Computed values

C₂RuTa₄ (Cmcm) by r2SCAN → reflectance at 450 nm 50 %, reflectance at 550 nm 54 %, reflectance at 633 nm 51 %, reflectance at 650 nm 51 %
Ag₂CoF₇Sc (Imma) by r2SCAN+U → θCW -26 K
SeSi₃Y₄ (I4/mmm) by r2SCAN → formation energy from the elements -1.0 eV per atom
NbO₄Zr (P1̄) by r2SCAN+DMFT at 600 K → share of the density of states projected onto magnetic ions at the poorer gap edge in dynamical mean-field theory (0 if there is no gap or a wide band sets it) 0.00 %
Ba₂Ga₃PdZn₄ (P4̄m2) by r2SCAN (remark: metallic, and in good metals electrons carry most of the heat) → B/G ratio 2.28, longitudinal sound velocity 3.65 km/s, shear-wave speed cs 1.92 km/s, average acoustic velocity 2.15 km/s, Debye temperature (ΘD) 230 K, κL,min 0.54 W m⁻¹ K⁻¹
ScSnIO6 (P312) by MACE-MPA-0 (machine-learned potential) → compression modulus 146 GPa
MoN₄TiZr₂ (Pmm2) by PET-OMat-S (machine-learned potential) → lowest optical phonon frequency at Γ (imaginary shown as negative) -178.9 1/cm
CIn₂Ti₄ (I4₁/amd), Nb(Ti) (13-fold site), 1 in every 16 substituted by PBEsol → ΔE_sub 0.4 eV
C₄H₁₀O₆Zn (zinc acetate dihydrate) (C2/c) by r2SCAN+rVV10 → closest H–O contact distance 0.99 Å, closest H–C contact distance 1.09 Å, closest C–O contact distance 1.27 Å, closest Zn–O contact distance 2.00 Å
LaIrGe3 (I4mm) by r2SCAN, harmonic → r²SCAN maximum phonon frequency ω_max 274 1/cm, r2SCAN minimum phonon frequency ω_min over cell-doubling modes (< 0 if imaginary) 61 1/cm, r2SCAN ratio of the top to the bottom of the first phonon gap (1 if gapless) 1.03, r2SCAN rms vibrational amplitude of Ge per Cartesian direction at 0 K 0.041 Å, centroid of the Ge-projected phonon DOS calculated with r2SCAN 166 1/cm, r²SCAN average force constant of germanium 133 N/m
AgCo₆Y₁₂ (Im3̄) by r2SCAN → shear elastic modulus 24 GPa, Young's modulus E 61 GPa
AlCrGa₂O₆ (R3) by r2SCAN+U → gallium 4s occupation number per atom 0.5, gallium 4s band centre (filled states only, valence band top at zero) -6.39 eV, gallium 4p occupation number per atom 0.7, gallium 4p band centre (filled states only, valence band top at zero) -4.44 eV, aluminum 3p occupation number per atom 0.6, aluminum 3p band centre (filled states only, valence band top at zero) -4.49 eV
NiPt₂Zn₄ (R3̄m) by r2SCAN → hyperbolic bandwidth 0.00 eV, average interband ε₂ between 800 and 2500 nm 38
zinc-blende beryllium sulfide, (111) biaxial strain, ε = -0.5% by r2SCAN → a 4.860 Å, calculated density 2.377 g/cm3, average nearest-neighbor distance ⟨dNN⟩ 2.102 Å, smallest first-neighbour distance of sulfur 2.102 Å, distance from S to its farthest first-shell neighbor 2.110 Å, lattice strain Δd/d0 of the (111) planes 0.185 %; vs expt.: unstrained BeS (cubic, F-43m): density = 2.36 g/cm³ (298 K); unstrained BeS (zincblende, F-43m): a = 4.85 Å (298 K)
Ba₂CaNbO₆ (C2/m), uniaxial strain ∥ [100]: -4.5%, transverse dimensions constant by PBEsol → lowest optical phonon frequency at Γ (imaginary shown as negative) 15.03 1/cm
ordered Mg₀.₅Hg₀.₅Se (Pmn2₁) by r2SCAN+rVV10 → lowest optical phonon frequency at Γ 18 1/cm, frequency of the highest optical mode at the Γ point (LO–TO splitting included) 315 1/cm
Sr2VO(PO4)2 (Cc), (10-1) surface, ending in 2 O over O and, on the other side, ending in 2 O over 2 O and Sr2VOP2 by r2SCAN+U → average surface energy of the two slab faces 0.63 J/m^2, energy of the lowest unoccupied surface state below the CBM 0.54 eV, tensile surface stress averaged over both faces and all in-plane directions 1.1 N/m
MgP2 (P43212), As on P's site, site 8b at 0.2 0.72 0.44, in the growth that favours it most by r2SCAN with HSE06 band edges → E_form at the VBM (q = +2) 0.81 eV, E_form at the VBM (q = 0) 0.13 eV
Ge₃Na₂P₃ (C2/m), V(Ge), most favourable growth environment for this defect, position 4i, (x, y, z) = (0.33, 0, 0.24) by r2SCAN with HSE06 band edges (remark: further charges may be stable) → formation energy with the Fermi level at midgap 1.45 eV
InPd₄SnZn₂ (P4/mmm) by r2SCAN → In quadrupolar coupling constant CQ (absolute value) 9.28 MHz, highest-frequency In NQR line 1.55 MHz, zz component of the Sn electric-field-gradient tensor in its principal axis system 0.90 ×10²¹ V/m², asymmetry parameter of the electric field gradient at Sn 0.00
ordered SnS₁.₇₅Se₀.₂₅ (Cm) by rVV10 → lowest optical phonon frequency at Γ (imaginary shown as negative) 26.43 1/cm
C₆H₁₆MgO₈ (P2₁/c) by r2SCAN+rVV10 → electron effective mass mn* (density of states) 6.3 m_0, conduction-band effective DOS at 300 K 4e+20 per cm³, energy separation between the two lowest conduction bands 0.01 eV, effective hole mass 13 m_0, valence band DOS mass 20 m_0, VB effective density of states at 300 K 2.3e+21 per cm³
ordered In₀.₅Al₀.₅Sb (P4̄m2), under 2 GPa pressure by LAK → calculated bandgap energy 1.1 eV
Rb3YPu2Se6 (C2/m) by r2SCAN+rVV10 → net magnetization 0.0 μ_B/atom